DFT results

r²SCAN run on Ta4Co5Sb5 [I-4] finished: total magnetic moment per atom = 0.00 Bohr magnetons per atom
r²SCAN run on Fe3Rh [Fm-3m] finished: total magnetic moment per atom = 2.40 Bohr magnetons per atom [observed: Fe0.75Rh0.25 (alloy): saturation moment per atom = 2.39 μB (0 K)]
r²SCAN run on La3RhGa [C2/m] finished: total magnetic moment per atom = 0.03 Bohr magnetons per atom
r2SCAN+rVV10 run on Mg4Ni4GeSb3 [P-43m] finished: total magnetic moment per atom = 0.00 Bohr magnetons per atom
r2SCAN+U+rVV10 run on KNiRuCl6 [P312] finished: total magnetic moment per atom = 0.00 Bohr magnetons per atom
r2SCAN+rVV10 run on Sc2MnAgC [P4/mmm], uniaxial strain ε = +1.5% along [001] finished: total magnetic moment per atom = 0.00 Bohr magnetons per atom
r²SCAN run on AgOF [P-1] finished: total magnetic moment per atom = 0.00 Bohr magnetons per atom
r2SCAN+rVV10 run on Hf6AlP2 [I222] finished: total magnetic moment per atom = 0.00 Bohr magnetons per atom
r²SCAN run on Ba2FeTaO6 [Fm-3m], same cell size and shape as Ba2AlTaO6 finished: total magnetic moment per atom = 0.50 Bohr magnetons per atom
HSE06 run on BaSnRuO5 [R3m] (remark: the magnetic order is undecided) finished: total magnetic moment per atom = 0.00 Bohr magnetons per atom
r²SCAN run on VCoIrAl [F-43m] finished: total magnetic moment per atom = 0.50 Bohr magnetons per atom
r2SCAN+rVV10 run on C6H8FeN10O2S2 [C2/c] finished: total magnetic moment per atom = 0.14 Bohr magnetons per atom